{"formula": "intermetallic Ca₂Pt₂Au", "sg": "Immm, no. 71", "xc": "r²SCAN", "conventional cell volume [Å³]": 214.3, "number of atoms in the cell": 10, "volume per atom [Å³]": 21.43}
{"formula": "intermetallic La₂Cu₇Al₃", "sg": "P2/m, no. 10", "xc": "r²SCAN", "unit-cell volume (12 atoms) [Å³]": 198.1}